With MACE-MPA-0 (machine-learned potential), we obtain for monoclinic ordered Cd0.25Zn0.75O (Pm, #6) a unit cell volume (8 atoms) of 107.6 Å³ and a volume per atom of 13.45 Å³. Calculations on monoclinic CsRbK2Au2P2 (Pm, #6) with DFT (PBEsol) yield a unit-cell volume of 237.0 Å³ and a number of formula units Z of 1. Calculations on tetragonal ordered Au2AgZn0.5Cd0.5 (I4/mmm, #139) with DFT (PBEsol) yield a volume of the conventional unit cell of 268.6 Å³, a number of atoms in the cell of 16 and a volume per atom of 16.79 Å³. Calculations on Pt10PbSi (Pmmm) with DFT (PBEsol) yield a volume of the unit cell (Z = 1) of 185.1 Å³ and a volume per atom of 15.42 Å³. With DFT (r2SCAN), we obtain for bixbyite In2O3 (Ia-3, #206) a cell volume (80 atoms) of 1055 Å³. With rigid-ion Morse (force field), we obtain for tetragonal ZrO2 (P42/nmc, #137) (remark: doubtful) a unit cell volume (6 atoms) of 66.03 Å³ and a volume per atom of 11.00 Å³. With r2SCAN+rVV10, we obtain for tetragonal SrSnP (P4/nmm, #129) a cell volume (6 atoms) of 169.6 Å³. Calculations on NaHg (Cmcm) with DFT (PBEsol) yield a volume of the unit cell (Z = 8) of 394.3 Å³. Calculations on tetragonal LaFe2Si2 (I4/mmm, #139) with SevenNet-l3i5 (machine-learned potential) yield a cell volume of 162.9 Å³ and a number of formula units Z of 2. Calculations on tetragonal Bi2RuAlO6 (P4/mmm, #123) with vdW-DF-cx yield a conventional cell volume of 115.8 Å³ and a number of formula units Z of 1. Calculations on monoclinic ordered Mg0.75Zn0.25S0.5Se0.5 (C2, #5) with DFT (PBEsol) yield a unit cell volume (16 atoms) of 373.9 Å³. With RPBE, we obtain for Na2LiF3 (P-3m1) a volume of the conventional unit cell (6 atoms) of 73.89 Å³. Calculations on tetragonal PtAu2Al6 (I4/mcm, #140) with DFT (r2SCAN) yield a cell volume V (36 atoms) of 606.6 Å³. With DFT (r2SCAN), we obtain for TmZrN2 (R-3m) a cell volume V (hexagonal axes) of 152.5 Å³ and a number of atoms in the cell of 12. With MS-PBEl, we obtain for tetragonal LaPd2B2C (I4/mmm, #139) a unit-cell volume (12 atoms) of 160.3 Å³ and a volume per atom of 13.36 Å³. With PET-OMAD-S (machine-learned potential), we obtain for monoclinic Pb2Zn2STe3 (Pm, #6) a unit cell volume of 232.6 Å³ and a number of formula units Z of 1. Calculations on monoclinic Ca3Y4S8 (C2/m, #12) with DFT (r2SCAN) yield a cell volume of 696.9 Å³, a number of formula units Z of 2 and a volume per atom of 23.23 Å³. Calculations on orthorhombic AgAuSn8 (C222, #21) with vdW-DF3-opt2 yield a cell volume V (20 atoms) of 513.6 Å³. Calculations on monoclinic PtMnS4 (P2/m, #10) with r2SCAN+rVV10 (remark: not the ground state) yield a volume of the conventional unit cell of 113.0 Å³, a number of formula units Z of 1 and a volume per atom of 18.84 Å³. Calculations on HfTiSnO6 (P312) with DFT (r2SCAN) yield a volume of the conventional unit cell of 103.0 Å³, a number of atoms in the cell of 9 and a volume per atom of 11.45 Å³. With DFT (r2SCAN), we obtain for LiIrGa2 (Fm-3m) a cell volume V (16 atoms) of 219.0 Å³. With DFT (PBEsol), we obtain for tetragonal YGe2 (I41/amd, #141) a cell volume V (12 atoms) of 253.0 Å³. Calculations on monoclinic Ir2PdNiSi4 (Pm, #6) with DFT (PBEsol) yield a unit cell volume (8 atoms) of 109.9 Å³ and a volume per atom of 13.73 Å³. With DFT (r2SCAN), we obtain for Li4Bi2O5 (P-1) a conventional cell volume (Z = 2) of 284.0 Å³.